Simulation summary

When NiRu3As6P2 (P2/m) is calculated with r²SCAN, the states at the Fermi level is 0.39 per eV per atom.

We ran r2SCAN+rVV10 on Y8PTe4Se3 (R-3m) and found that its states at the Fermi level is 0.37 per eV per atom.

We ran r2SCAN+rVV10 on GeVTe3 (R-3) and found that its states at the Fermi level is 0.093 per eV per atom.

When Sc5CSe4 (I4/m) is calculated with r²SCAN, the states at the Fermi level is 0.45 per eV per atom.

We ran r²SCAN on Ba2Zn2GeSi (P4mm) and found that its states at the Fermi level is 0.11 per eV per atom.

When Ca2LaInO (P4/mmm) is calculated with r²SCAN, the states at the Fermi level is 0.14 per eV per atom.

When Hf3NiPd2Al3 (P-62m) is calculated with r²SCAN, the states at the Fermi level is 0.25 per eV per atom.

When VPd3Pt2 (Cmmm) is calculated with r²SCAN, the states at the Fermi level is 1.01 per eV per atom.

When Nb2RhSi2 (P4/mbm) is calculated with r²SCAN, the states at the Fermi level is 0.61 per eV per atom.

We ran r2SCAN+rVV10 on NaCe3Se4 (Pm-3m) and found that its states at the Fermi level is 0.43 per eV per atom.

We ran r2SCAN+rVV10 on Ba2CaLaSe4 (P2/m) and found that its states at the Fermi level is 0.27 per eV per atom.

We ran r²SCAN on Co4Ga (P-1) and found that its states at the Fermi level is 0.69 per eV per atom.